Calculated properties

Formula; Space group; Functional; Remark; Result
AgVTeO6; P-31c; r²SCAN + spin-orbit coupling; The undoped crystal's own electrons and holes change the coefficient by 10 μV/K or more up to 10¹⁹ per cm³ at 300 K, up to 10²⁰ at 600 K and up to 10²¹ at 900 K, and the second set's often at heavier doping and lower temperature too. Those values, of which some even have their sign reversed, hang on the gap, and on giving electrons and holes the same relaxation time. r2SCAN usually makes a gap too narrow. HSE06 gives these bands a gap of 1.08 eV; "σ/τ at zero doping and T = 300 K 0.20 ×10¹⁸ per Ω m s; σ/τ at zero doping and T = 600 K 2.1 ×10¹⁸ per Ω m s; σ/τ at zero doping and T = 900 K 5.4 ×10¹⁸ per Ω m s"
Bi2Ge2Te5; R3m; r²SCAN + spin-orbit coupling; The undoped crystal's own electrons and holes change the coefficient by 10 μV/K or more up to 10¹⁹ per cm³ at 300 K, up to 10²⁰ at 600 K and up to 10²⁰ at 900 K, and the second set's often at heavier doping and lower temperature too. Those values, of which some even have their sign reversed, hang on the overlap, and on giving electrons and holes the same relaxation time. r2SCAN can close a real gap. HSE06 gives these bands no gap; "a-axis electrical conductivity per relaxation time σ/τ of the undoped material at 300 K 6.6 ×10¹⁸ per Ω m s; a-axis electrical conductivity per relaxation time σ/τ of the undoped material at 600 K 11 ×10¹⁸ per Ω m s; a-axis electrical conductivity per relaxation time σ/τ of the undoped material at 900 K 15 ×10¹⁸ per Ω m s"
Ta2NiSe7; C2/m; r²SCAN + spin-orbit coupling; The undoped crystal's own electrons and holes change the coefficient by 10 μV/K or more up to 10²⁰ per cm³ at 300 K, up to 10²¹ at 600 K and up to 10²¹ at 900 K, and the second set's often at heavier doping and lower temperature too. Those values, of which some even have their sign reversed, hang on the overlap, and on giving electrons and holes the same relaxation time. r2SCAN can close a real gap. HSE06 gives these bands no gap; "σ/τ at zero doping and T = 300 K 19 ×10¹⁸ per Ω m s; σ/τ at zero doping and T = 600 K 20 ×10¹⁸ per Ω m s; σ/τ at zero doping and T = 900 K 22 ×10¹⁸ per Ω m s"
Tl3SbS4; P-1; r²SCAN + spin-orbit coupling; -; σ/τ at zero doping and T = 900 K 0.00084 ×10¹⁸ per Ω m s
potassium bromoplatinite; P4/mmm; r²SCAN + spin-orbit coupling; The undoped crystal's own electrons and holes change the coefficient by 10 μV/K or more up to 10¹⁸ per cm³ at 900 K, and the second set's often at heavier doping and lower temperature too. Those values hang on the gap, and on giving electrons and holes the same relaxation time. r2SCAN usually makes a gap too narrow. HSE06 gives these bands a gap of 2.53 eV; "a-axis electrical conductivity per relaxation time σ/τ of the undoped material at 900 K 0.0022 ×10¹⁸ per Ω m s; relaxation-time-normalized electrical conductivity of the undoped crystal parallel to the c axis at 900 K 0.00053 ×10¹⁸ per Ω m s"
HfZr2N4; Cmcm; r²SCAN + spin-orbit coupling; The undoped crystal's own electrons and holes change the coefficient by 10 μV/K or more up to 10¹⁸ per cm³ at 300 K, up to 10¹⁹ at 600 K and up to 10²⁰ at 900 K, and the second set's often at heavier doping and lower temperature too. Those values, of which some even have their sign reversed, hang on the gap, and on giving electrons and holes the same relaxation time. r2SCAN usually makes a gap too narrow. HSE06 gives these bands a gap of 0.71 eV; "a-axis electrical conductivity per relaxation time σ/τ of the undoped material at 300 K 0.012 ×10¹⁸ per Ω m s; a-axis electrical conductivity per relaxation time σ/τ of the undoped material at 600 K 0.45 ×10¹⁸ per Ω m s; a-axis electrical conductivity per relaxation time σ/τ of the undoped material at 900 K 2.0 ×10¹⁸ per Ω m s; undoped electrical conductivity over relaxation time along the b axis at 300 K 0.010 ×10¹⁸ per Ω m s; undoped electrical conductivity over relaxation time along the b axis at 600 K 0.31 ×10¹⁸ per Ω m s; undoped electrical conductivity over relaxation time along the b axis at 900 K 1.2 ×10¹⁸ per Ω m s"
Ag2HgSnTe3S; Cm; r²SCAN + spin-orbit coupling; The undoped crystal's own electrons and holes change the coefficient by 10 μV/K or more up to 10¹⁸ per cm³ at 300 K, up to 10¹⁹ at 600 K and up to 10²⁰ at 900 K, and the second set's often at heavier doping and lower temperature too. Those values, of which some even have their sign reversed, hang on the gap, and on giving electrons and holes the same relaxation time. r2SCAN usually makes a gap too narrow. HSE06 gives these bands a gap of 0.43 eV; "ratio of electrical conductivity to relaxation time along the highest-conductivity axis at 300 K without doping 0.067 ×10¹⁸ per Ω m s; ratio of electrical conductivity to relaxation time along the highest-conductivity axis at 600 K without doping 0.77 ×10¹⁸ per Ω m s; ratio of electrical conductivity to relaxation time along the highest-conductivity axis at 900 K without doping 2.5 ×10¹⁸ per Ω m s; σ/τ (no doping, second principal direction, T = 300 K) 0.049 ×10¹⁸ per Ω m s; σ/τ (no doping, second principal direction, T = 600 K) 0.60 ×10¹⁸ per Ω m s; σ/τ (no doping, second principal direction, T = 900 K) 2.0 ×10¹⁸ per Ω m s"
half-Heusler HfRhSb; -; r²SCAN + spin-orbit coupling; The undoped crystal's own electrons and holes change the coefficient by 10 μV/K or more up to 10¹⁸ per cm³ at 900 K, and the second set's often at heavier doping and lower temperature too. Those values hang on the gap, and on giving electrons and holes the same relaxation time. HSE06 gives these bands a gap of 1.44 eV; "σ/τ at zero doping and T = 600 K 0.00013 ×10¹⁸ per Ω m s; σ/τ at zero doping and T = 900 K 0.012 ×10¹⁸ per Ω m s"
zinc monoselenide; R3m; r²SCAN + spin-orbit coupling; -; σ/τ at zero doping and T = 900 K 6.8e-05 ×10¹⁸ per Ω m s
BaAg2GeSe2S2; C2; HSE06 + spin-orbit coupling; -; "σ/τ at zero doping and T = 600 K 1e-05 ×10¹⁸ per Ω m s; σ/τ at zero doping and T = 900 K 0.0013 ×10¹⁸ per Ω m s"
In3GaN4; Cm; HSE06 + spin-orbit coupling; -; "σ/τ at zero doping and T = 600 K 0.00026 ×10¹⁸ per Ω m s; σ/τ at zero doping and T = 900 K 0.014 ×10¹⁸ per Ω m s"
Ca2SnTe3; Immm; r²SCAN + spin-orbit coupling; The undoped crystal's own electrons and holes change the coefficient by 10 μV/K or more up to 10¹⁸ per cm³ at 900 K, and the second set's often at heavier doping and lower temperature too. Those values hang on the gap, and on giving electrons and holes the same relaxation time. r2SCAN usually makes a gap too narrow. HSE06 gives these bands a gap of 1.51 eV; "σ/τ at zero doping and T = 600 K 0.00015 ×10¹⁸ per Ω m s; σ/τ at zero doping and T = 900 K 0.016 ×10¹⁸ per Ω m s"